VO(HPO4)·4H2O (space group P-1) was studied in r2SCAN+U+rVV10, where its saturation magnetization equals 0.070 T.
NiPd2Pt (space group P4mm) was studied in r²SCAN, where its saturation magnetization equals 0.42 T and its spin polarization at the Fermi level equals -52 %.
Within r2SCAN+U, Fr2WF7 (space group C2/c) is found to have a saturation magnetization of 0.059 T.
Rb$_2$YbNb$_2$O$_7$ (space group I4/mmm) was studied in r²SCAN, where its saturation magnetization equals 0.018 T and its spin polarization at the Fermi level equals -88 %.
Within r²SCAN, Ti3Cu3N (space group Fd-3m) is found to have a saturation magnetization of 0.081 T and a spin polarization at the Fermi level of 33 %.
Within r2SCAN+U, CaCrF5 (space group P212121) is found to have a saturation magnetization of 0.39 T.
Within r2SCAN+rVV10, Rb2UZr2Se6 (space group C2/m) is found to have a saturation magnetization of 0.13 T and a spin polarization at the Fermi level of 22 %.
FeInZrS$_3$ (space group Cmcm) was studied in r²SCAN, where its saturation magnetization equals 0.27 T and its spin polarization at the Fermi level equals -100 %.
Within r2SCAN+U, InGaCr$_2$O$_6$ (space group R3) is found to have a saturation magnetization of 0.67 T.
K$_2$TlPu$_3$O$_{12}$ (space group R-3m) was studied in r²SCAN, where its saturation magnetization equals 0.037 T.
La$_3$Ni$_3$Ga$_2$ (space group Cmcm) was studied in r²SCAN, where its saturation magnetization equals 0.021 T and its spin polarization at the Fermi level equals 12 %.
Ti$_6$MoFe$_5$ (space group Cmmm) was studied in r²SCAN, where its saturation magnetization equals 0.19 T and its spin polarization at the Fermi level equals -36 %.
NaPuSiS4 (space group P-1) was studied in r²SCAN, where its saturation magnetization equals 0.35 T.
Within r²SCAN, Ni$_6$RhPd (space group P4/mmm) is found to have a saturation magnetization of 0.77 T and a spin polarization at the Fermi level of -75 %.
Within r²SCAN, La$_6$Ga$_2$Bi (space group Immm) is found to have a saturation magnetization of 0.12 T and a spin polarization at the Fermi level of 34 %.
CoIrPd (space group Pmmn) was studied in r²SCAN, where its saturation magnetization equals 0.61 T and its spin polarization at the Fermi level equals -21 %.